[linear response in r²SCAN] Sc3Zr2N4 (R-3m): electron-phonon coupling λ = 0.39